Task: estimate the r2SCAN+rVV10 result for hexagonal KCdSb (P6<sub>3</sub>/mmc, no. 194).
Answer: net moment 0.00 μB/formula unit